Computed values

Task: estimate the GGA-PBEsol result for KAg3Se2 (P-3m1).
Answer: elastic constant C13 10.54 GPa, elastic constant C33 11.50 GPa, elastic constant C44 10.30 GPa, Hill-averaged Poisson ratio 0.256, polycrystalline longitudinal sound velocity 2.276 km/s and transverse sound velocity v_t of the polycrystalline aggregate 1.303 km/s